With r2SCAN with spin-orbit coupling, ΔSCF scaled to measurement, we obtain for cryolite-type Na3ScCl6 a position of the A absorption band of Bi³⁺ of 3.75 eV.